Calculations on a sheet of WSSe (-0.8% biaxial strain in its plane) with CHGNet 0.3.0 (machine-learned potential) (remark: without LO-TO splitting) yield a highest zone-center phonon of 389 cm⁻¹.